Mg2AuZn3 (space group R-3m, No. 166); DFT-PBEsol; cell volume V (hexagonal axes, 18 atoms) 294.5 Å³; volume per atom 16.36 Å³